Calculated properties

r2SCAN+rVV10 run on CaYAgSe3 (space group P21/m) finished: unit-cell volume (Z = 2) = 294.0 Å³
DFT-HSE06 run on HfW2O8 (hafnium tungstate) (space group P2/c) finished: volume of the conventional unit cell (Z = 2) = 278.1 Å³
PET-OMat-S (machine-learned potential) run on PtIrGe2 (space group P21/m) finished: cell volume (Z = 2) = 131.5 Å³, volume per atom = 16.44 Å³
DFT-r2SCAN run on VCaSb2 (space group R3m) finished: unit cell volume (hexagonal axes) = 314.8 Å³, number of formula units Z = 3, volume per atom = 26.23 Å³